Q: What does r2SCAN give for CsCl-type HoCd(100) surface (terminated by Ho over Cd)?
A: The electron work function is 3.06 eV.